First-principles data

monoclinic Ti<sub>3</sub>SiO<sub>8</sub> (Pm, #6); DFT-PBE; volume of the unit cell (Z = 1) 187.1 Å³
CsSeO3 (Cc); r2SCAN+rVV10; volume of the unit cell (Z = 8) 854.0 Å³
orthorhombic CoNiPd (Imm2, #44); MACE-MPA-0 (machine-learned potential); volume of the unit cell 75.84 Å³; number of atoms in the cell 6
orthorhombic NbFeGe (Pnma, #62); PET-OMat-S (machine-learned potential); volume of the unit cell 173.3 Å³; number of atoms in the cell 12
rhombohedral YInScAlO<sub>6</sub> (R3, #146); MACE-MPA-0 (machine-learned potential); volume of the unit cell (hexagonal axes) 355.8 Å³; number of atoms in the cell 30; volume per atom 11.86 Å³
monoclinic Mo<sub>4</sub>SnSTe<sub>9</sub> (Cm, #8); rVV10; volume of the unit cell (Z = 2) 827.5 Å³; volume per atom 27.58 Å³
Li2CaCeCl8 (P-1); r2SCAN+rVV10; volume of the unit cell 314.8 Å³; number of formula units Z 1
monoclinic C<sub>22</sub>H<sub>14</sub>N<sub>2</sub>O<sub>2</sub>S (C2/c, #15); r2SCAN+D3(BJ); volume of the unit cell (164 atoms) 1682 Å³
Cd3MgS3Se (P4/mmm); DFT-PBEsol; volume of the unit cell 159.7 Å³; number of atoms in the cell 8; volume per atom 19.96 Å³
L21 Ru<sub>2</sub>VSi; rVV10; volume of the unit cell 212.8 Å³; number of atoms in the cell 16
cubic BaZrSe<sub>3</sub> (Pm-3m, #221); DFT-r2SCAN; volume of the unit cell (5 atoms) 145.5 Å³
CaLaAg4Ge4 (C2/m); DFT-PBE; volume of the unit cell 423.4 Å³; number of atoms in the cell 20
cubic MgScRh<sub>4</sub> (F-43m, #216); PET-OMAD-S (machine-learned potential); volume of the unit cell (24 atoms) 376.4 Å³
tetragonal LiPd<sub>2</sub>Cu (P4/mmm, #123); DFT-r2SCAN; volume of the unit cell (Z = 1) 52.32 Å³
trigonal NaSnGaF<sub>6</sub> (P312, #149); PET-MAD-S 1.6 (machine-learned potential); volume of the unit cell 129.4 Å³; number of atoms in the cell 9
MgPdF6 (R-3); DFT-r2SCAN; volume of the unit cell (hexagonal axes) 287.8 Å³; number of formula units Z 3
cubic Na<sub>2</sub>LiSb (F-43m, #216); DFT-PBEsol; volume of the unit cell 364.5 Å³; number of atoms in the cell 16; volume per atom 22.78 Å³
tetragonal BaMg<sub>4</sub>Sn<sub>2</sub>Si (P4/mmm, #123); DFT-r2SCAN; volume of the unit cell 210.4 Å³; number of atoms in the cell 8
cubic EuHg (Pm-3m, #221); DFT-r2SCAN; volume of the unit cell (Z = 1) 57.75 Å³
trigonal In<sub>4</sub>Al<sub>2</sub>As<sub>3</sub>P<sub>3</sub> (P3m1, #156); DFT-r2SCAN; volume of the unit cell 302.4 Å³; number of atoms in the cell 12
hexagonal Ti<sub>4</sub>AlO<sub>2</sub>S (P-6m2, #187); MACE-MPA-0 (machine-learned potential) (remark: doubtful: it relaxed to a cell whose proportions differ from the given one's by over 8%); volume of the unit cell (8 atoms) 101.3 Å³
hexagonal NiO<sub>2</sub> (P6<sub>3</sub>/mmc, #194); DFT (LDA); volume of the unit cell 62.07 Å³; number of atoms in the cell 6
hexagonal Sr<sub>3</sub>LaO<sub>4</sub> (P6<sub>3</sub>/mmc, #194); DFT-r2SCAN; volume of the unit cell 276.8 Å³; number of formula units Z 2; volume per atom 17.30 Å³
monoclinic SbTeI (C2/m, #12); optB86b-vdW; volume of the unit cell (12 atoms) 423.6 Å³
Ag4CuAuV2Te8 (I-4m2); PET-OMat-S (machine-learned potential); volume of the unit cell 1034 Å³; number of formula units Z 2
tetragonal KInSe<sub>2</sub> (I-42d, #122); DFT-PBE; volume of the unit cell 551.4 Å³; number of atoms in the cell 16
Gd2Cu2S5 (P42/m); HSEsol; volume of the unit cell 360.2 Å³; number of atoms in the cell 18
Y6P3As2Bi (C2/m); PET-OMat-S (machine-learned potential); volume of the unit cell (Z = 2) 595.5 Å³; volume per atom 24.81 Å³
monoclinic AlB<sub>3</sub>SbAs<sub>3</sub> (Pm, #6); AM05; volume of the unit cell 134.8 Å³; number of atoms in the cell 8
rhombohedral AgFe<sub>2</sub>O<sub>4</sub> (R3m, #160); DFT-r2SCAN; volume of the unit cell (hexagonal axes) 486.8 Å³; number of formula units Z 6; volume per atom 11.59 Å³
Pb2O(CO3) (C2/m); r2SCAN+rVV10; volume of the unit cell 424.5 Å³; number of formula units Z 4
monoclinic CrAsS<sub>2</sub> (C2/m, #12); HSE12s; volume of the unit cell (Z = 2) 153.7 Å³